First-principles data

HSE06 gives CdPbSe$_{4}$Sn$_{2}$ (C2/m) ((010) plane strained biaxially by +3%, remaining dimensions unchanged) (remark: without LO-TO splitting) a top zone-centre optical mode of 153 cm^-1. r2SCAN+rVV10 predicts that Ba2RhCu (P63/mmc) has an optical absorption per unit volume of a small spherical particle in water between 400 and 700 nm of 21 μm²/μm³ and an optical absorption per unit volume of a small spherical particle in water between 700 and 1350 nm of 9.8 μm²/μm³. r2SCAN predicts that Heusler Co$_{2}$FeGe (Fm$\bar{3}$m) has a bulk modulus B$_{0}$ of 212 GPa. r2SCAN predicts that MgZn2Se3 (Cc) (remark: signs depend on the cell's orientation) has a piezoelectric charge constant (d$_{31}$) of 0.8 pC/N, a piezoelectric charge constant (d$_{32}$) of 0.8 pC/N, a piezoelectric charge constant (d$_{33}$) of -1.6 pC/N and a piezoelectric charge constant (d$_{35}$) of -0.2 pC/N. r2SCAN+rVV10 with HSE06 band edges predicts that a La antisite on the Mg site in Bi$_{3}$LaMg$_{3}$ (R$\bar{3}$) has an emission FWHM at room temperature for hole capture in charge state 0 of 0.21 eV. r2SCAN gives Nb$_{4}$O$_{5}$ (P4$_{2}$/nmc) an E$_{form}$ of -2.4 eV per atom. r2SCAN predicts that Cu$_{2}$HgSe$_{4}$Si (I$\bar{4}$2m) (for T = 300 K) has a median mean free path of heat-carrying phonons of 53 nm, a median group velocity v$_{g}$ of the heat carriers of 1.7 km/s and a κ-weighted median phonon relaxation time of 35 ps. r2SCAN+rVV10 and r2SCAN predicts that Bi$_{4}$Mg$_{5}$Sr (P$\bar{3}$m1) has a dimensionless Fröhlich coupling strength for electrons of 0.527, an electron polaron binding energy E$_{p}$ of 11 meV, a polaron mass for electrons of 0.30 m_e, a hole–LO-phonon Fröhlich coupling α$_{h}$ of 0.515, a polaron binding energy for holes of 11 meV and a mean polar LO phonon energy of 22 meV. r2SCAN gives Ni$_{2}$Pd$_{3}$Pt$_{2}$ (C2/m) a calculated band-gap energy (incl. SOC) of 0.00 eV. r2SCAN gives Si$_{3}$Y$_{5}$ (I4/mcm) an unscreened plasma frequency of 1.94 eV, an rms band velocity at the Fermi level of 1.92 ×10⁵ m/s, a product of resistivity and mean free path of 28.2 ×10⁻¹⁶ Ω m², a minimum unscreened plasma frequency of 1.56 eV, a plasma frequency along the direction where it is highest of 2.10 eV and a resistivity–mean free path product along the best axis of 24.3 ×10⁻¹⁶ Ω m². r2SCAN + spin-orbit coupling predicts that holes in ordered Cd$_{0.5}$Zn$_{0.5}$O (Pmn2$_{1}$) (remark: The undoped crystal's own electrons and holes change the coefficient by 10 μV/K or more up to 10¹⁹ per cm³ at 600 K and up to 10²⁰ at 900 K, and the second set's often at heavier doping and lower temperature too. Those values, of which some even have their sign reversed, hang on the gap, and on giving electrons and holes the same relaxation time. r2SCAN usually makes a gap too narrow. HSE06 gives these bands a gap of 1.47 eV) has a thermopower at 900 K for a doping level of 1e+18 cm⁻³ of -157 uV/K, a thermopower at 900 K for a doping level of 1e+19 cm⁻³ of -43 uV/K, a thermopower at 900 K for a doping level of 1e+20 cm⁻³ of 373 uV/K and a thermopower at 900 K for a doping level of 1e+21 cm⁻³ of 220 uV/K. r2SCAN with HSE06's shift predicts that melt-quenched amorphous Te$_{0.42}$Ge$_{0.25}$Se$_{0.21}$Ga$_{0.12}$ (remark: a learned potential made the glass) has a refractive index at 1550 nm of 3.681. r2SCAN gives La6NiIr2Pt (R3) an interband contribution to ε$_{2}$ at 3 eV of 14 and an interband contribution to ε$_{2}$ at 5 eV of 7.5. vdW-DF-cx predicts that SrPd3Ge (Imma) (remark: doubtful: it includes the strain energy of another functional's geometry) has an E$_{form}$ of -0.6 eV per atom. r2SCAN predicts that the (103) Au$_{2}$GdSi$_{2}$ surface (I4/mmm) (outermost layer Au, subsurface Si) has an outward displacement of the outermost Au atoms relative to the slab centre of -0.33 Å. r2SCAN+rVV10 gives AuCsTe$_{3}$Y (Cmcm) a DOS at E$_{F}$ of 0.43 per eV per atom. LAK predicts that AsPdYb (P$\bar{6}$2m) (4 GPa) (remark: doubtful: the pseudopotential, basis or grid may have caused an error) has an electronic density of states near the Fermi level (within about 0.2 eV) of 0.474 states/eV per atom. HSE06 predicts that O$_{8}$PSr$_{3}$V (R3m) (5 GPa) (remark: without LO-TO splitting) has a top zone-centre optical mode of 1072 cm^-1. r2SCAN with HSE06 band edges predicts that a Mg-on-Li substitution in alpha-AlF$_{6}$Li$_{3}$ (4a (0.1, 0.05, 0)) has a no. of unpaired electrons for defect charge +1 of 0.00, a no. of unpaired electrons for defect charge 0 of 1 and a no. of unpaired electrons for defect charge -1 of 0.00. r2SCAN predicts that Ag$_{2}$BrNO$_{3}$ (Pnma) has a b-axis hole effective mass of 1.6 m_e, a hole effective mass along [100] of 4.7 m_e and an effective hole mass along the crystallographic c axis of 7.2 m_e. r2SCAN+rVV10 predicts that C$_{12}$H$_{21}$NO$_{4}$ (P1) has a formation energy relative to the convex hull of 133 meV per atom, an energy of cohesion of 4.48 eV per atom and a density ρ of 1.28 g/cm3. r2SCAN gives LiNbFeSi (F-43m) a calculated band gap of 0.7 eV. r2SCAN+U gives CoO$_{4}$V (Cmcm) (for T = 600 K) a frequency ω at which the normalized cumulative κ$_{L}$ reaches 50% of 103 cm^-1 and a frequency ω at which the normalized cumulative κ$_{L}$ reaches 90% of 283 cm^-1. PBEsol gives Ag$_{2}$Au$_{5}$CuIn$_{6}$Sn$_{2}$ (Fmm2) an E$_{form}$ of -0.1 eV per atom.